Calculated properties

Zn6S5Se (C222) | SG4 | volume of the conventional unit cell (24 atoms) 472.9 Å³
Na2GeO3 (sodium germanate) (Cmc21) | HSE06 | unit cell volume (Z = 4) 334.1 Å³
Mo3Co3Pt2 (Pmm2) | MACE-MPA-0 (machine-learned potential) | unit cell volume 114.0 Å³ | number of atoms in the cell 8 | volume per atom 14.24 Å³
intermetallic BaPt3Cu2 (P6/mmm) | LDA | unit-cell volume 102.8 Å³ | number of formula units Z 1 | volume per atom 17.13 Å³
GdNi2Al5 (Immm) | PBEsol | cell volume V (Z = 2) 257.9 Å³
cesium yttrium cadmium iodide (CsYCdI6) (P312) | PBEsol | conventional cell volume 437.0 Å³ | number of atoms in the cell 9 | volume per atom 48.56 Å³
CdZnSeTe (P3m1) | PET-OMAD-S+D3(BJ) (machine-learned potential) | unit cell volume (4 atoms) 108.3 Å³
titanium boride (Ti3B2) (Cmcm) | r²SCAN | unit cell volume 246.8 Å³ | number of formula units Z 4
L10 NiPt (P4/mmm) | EAM (force field) | unit cell volume 25.22 Å³ | number of atoms in the cell 2
Cu2GeSSe2 (Cmc21) | PET-MAD-S 1.6 (machine-learned potential) | unit cell volume 490.4 Å³ | number of atoms in the cell 24 | volume per atom 20.43 Å³
B2 rhodium aluminide | PET-OMAD-S (machine-learned potential) | unit cell volume 26.19 Å³ | number of atoms in the cell 2 | volume per atom 13.10 Å³
intermetallic ScAuSn (P-62m) | r²SCAN | unit cell volume 189.9 Å³ | number of atoms in the cell 9 | volume per atom 21.10 Å³
calcium gallium vanadium oxide (Ca2GaVO6) (P21/c) | PBE | volume of the unit cell (20 atoms) 223.6 Å³ | volume per atom 11.18 Å³
InAl2GaAs2Sb2 (Pm) | HISS | unit-cell volume 214.8 Å³ | number of formula units Z 1
InSb3STe3Se2 (Cm) | rVV10 | cell volume V 610.7 Å³ | number of atoms in the cell 20
Ni(NO3)2 (nickel nitrate) (R-3) | r2SCAN+U+rVV10 | cell volume V (hexagonal axes) 943.6 Å³ | number of atoms in the cell 81